Calculated properties

ZrRuIrSi2 in I-4m2, no. 119
functional: DFT-HSE06
formation energy per atom: -1.07 eV/atom

Cu2In2Se3S in C2, (001) surface, ending in Cu over Se and, on the other side, ending in Se over In
functional: DFT-r2SCAN
γ_avg: 0.45 J/m2
average tensile surface stress (τ11 + τ22)/2: 0.0 N/m

MnAgCuAl in F-43m, no. 216, +2% biaxial (001) strain at constant perpendicular cell length
functional: MACE-MPA-0 (machine-learned potential)
strain-induced change in total energy: 7.909 meV per atom
average in-plane normal stress (+ tensile, − compressive): 4.075 GPa

Si2CP4 in Aea2, no. 41
functional: DFT-r2SCAN
V/N: 21.0 A^3/atom

Nb6PdSn in Cmmm, no. 65
functional: DFT-r2SCAN
optical dielectric constant (real part, 633 nm): -2.1
imaginary relative permittivity (2nk) at 633 nm: 33

MoCoP in Pnma, no. 62
functional: DFT-r2SCAN
C44: 138 GPa
C55: 138 GPa
C66: 164 GPa

CuMg2IrO6 in P1
functional: r²SCAN shifted to the HSE06 gap
long-wavelength refractive index: 3.21
optical permittivity ε_opt: 10.3
optical anisotropy Δn in the long-wavelength limit: 0.657
birefringence (λ = 589 nm): 1.170
direct absorption onset at α = 1 μm⁻¹: 1.69 eV

BaMn2Ge2 in I4/mmm, (103) surface, ending in Mn over Ge
functional: DFT-r2SCAN
surface energy σ: 0.78 J/m2

LaY2Fe in Pnma, no. 62
functional: DFT-r2SCAN
highest spin moment in any atom-centred sphere: 1.93 μ_B
energy change from the most favourable altermagnetic order to the most favourable competing order: -23 meV per magnetic atom

BaIr2Zn3 in Cmcm, no. 63
functional: DFT-r2SCAN
shear modulus: 24.0 GPa
Young's modulus E: 66.4 GPa
negative ratio of transverse to axial strain: 0.38
crystallographic density Dx: 10.2 g/cm³
incompressibility K: 92.9 GPa
universal anisotropy index A^U: 4.3

Sr4PbO5 in I4, no. 79
functional: HSEsol
formation energy per atom: -2.49 eV/atom

amorphous Ta31Te69 oxide
functional: r²SCAN+rVV10
remark: a learned potential made the glass
mass density ρm: 6.16 g/cm³

UPtGa5 in P4/mmm
functional: DFT-r2SCAN
U-6d N(EF) per eV per U atom: 0.33
U-5f N(EF) per eV per U atom: 1.34
Pt-5d N(EF) per eV per Pt atom: 0.19
Ga-4s N(EF) per eV per Ga atom: 0.030
Ga-4p N(EF) per eV per Ga atom: 0.16

MgPd2Cu in Fm-3m, no. 225
functional: TPSS
mean density of states in a window of roughly ±0.2 eV centred on EF: 0.180 states/eV per atom
Fermi-surface average of vF: 9.595 10⁵ m/s

Ga3Al2N4P in Cm, +2% biaxial strain in the (010) plane, other dimensions held
functional: PET-OMat-S (machine-learned potential)
remark: without LO-TO splitting
maximum zone-center phonon frequency (no LO-TO splitting): 619 cm-1

Ag2SnGeBr6 in R3, no. 146, uniaxial [0001] strain of -4.5%, laterally clamped
functional: DFT-HSE06
lowest zone-centre optic mode frequency (negative when imaginary): 24.46 cm-1

Sr3Be2O5 in P21/c, no. 14
functional: DFT-r2SCAN
shear modulus: 48.9 GPa
Young's modulus E: 120 GPa
negative ratio of transverse to axial strain: 0.23
crystallographic density Dx: 4.31 g/cm³
incompressibility K: 60.5 GPa
universal anisotropy index A^U: 2.0

CaPdPtIn in F-43m
functional: DFT-r2SCAN
number of 4d electrons per palladium atom in filled states: 9.5
mean energy of the filled palladium 4d states measured from the Fermi level: -2.83 eV
number of 5d electrons per platinum atom in filled states: 9.3
mean energy of the filled platinum 5d states measured from the Fermi level: -2.98 eV
number of 5s electrons per indium atom in filled states: 1.3
mean energy of the filled indium 5s states measured from the Fermi level: -5.95 eV

ScTiInAl in I4/mmm, no. 139
functional: DFT-HSE06
remark: without LO-TO splitting
maximum zone-center phonon frequency (no LO-TO splitting): 302 cm-1

LiLa2PtO6 in P21/c, no. 14
functional: DFT-r2SCAN
magnetic moment per atom: 0.10 μB/atom

CaMg2Au in Cmcm
functional: DFT-r2SCAN
TCR at 300 K: 0.36 % per K
electrical resistivity at 77 K: 2.1 μΩ·cm
electrical resistivity ρ at 300 K of a 8 nm wire oriented along the most favourable of the three axes: 23 μΩ·cm
current-weighted average electron MFP ⟨ℓ⟩ at 300 K: 13 nm
Drude relaxation time at 300 K: 17 fs
electronic thermal conductivity κe at 300 K estimated using the Wiedemann-Franz law: 57 W/m·K

RhNiCu2Al4 in Imma, no. 74
functional: DFT-r2SCAN
V/N: 12.7 A^3/atom

hexagonal ZnTiO3, molybdenum on the titanium site (Mo(Ti)), 1 out of 8
functional: DFT-HSE06
calculated max. energy gap near EF: 2.340 eV
calculated energy gap between occupied and unoccupied states: 1.707 eV
net spin magnetisation per cell: 2 μ_B
maximum atom-resolved spin moment: 1.613 μ_B
expt.: undoped ZnTiO3 (R-3): band gap 3.1 eV

MnAu4Mg3 in I4/mmm, no. 139, under biaxial strain of +1.5% in the (001) plane
functional: MS-PBEl
magnetic moment per atom: 0.54 μB/atom

MoPt2GeSi2 in Pmc21, no. 26
functional: DFT-r2SCAN
first-neighbor distance r(Pt–Si): 2.42 Å
first-neighbor distance r(Pt–Ge): 2.46 Å
first-neighbor distance r(Mo–Si): 2.54 Å

Zr3Au4Zn2 in C2/m
functional: DFT-r2SCAN
ħω_p: 3.78 eV
r.m.s. Fermi speed: 5.37 ×10⁵ m/s
ρλ: 20.2 ×10⁻¹⁶ Ω m²
minimum unscreened plasma frequency: 3.22 eV
ωp,max: 4.53 eV
ρ × λ (best axis): 14.2 ×10⁻¹⁶ Ω m²

YScAl in Cmcm, no. 63
functional: DFT-r2SCAN
DOS at EF: 0.81 per eV per atom

CsYbS2 in P63/mmc
functional: r²SCAN+rVV10
absolute local spin moment on Yb including SOC: 0.69 μ_B

Zr6MoRh5 in Cmmm, no. 65
functional: DFT-r2SCAN
product of resistivity and electron mean free path along the least favourable axis: 14.0 ×10⁻¹⁶ Ω m²

Rb2PoSe4 in C2/m, no. 12
functional: r²SCAN+rVV10
energy above hull (E_hull): 0.0 meV per atom
atomization energy per atom: 2.90 eV/atom
crystallographic density Dx: 5.08 g/cm³
heat of formation with spin-orbit effects included: -0.764 eV/atom

In3GaP3Sb in Amm2
functional: DFT-HSE06
V/N: 26.4 A^3/atom

Na2BiScS4 in P2/m, no. 10
functional: DFT-r2SCAN
first-neighbor distance r(Sc–S): 2.63 Å
first-neighbor distance r(Bi–S): 2.79 Å
first-neighbor distance r(Na–S): 2.83 Å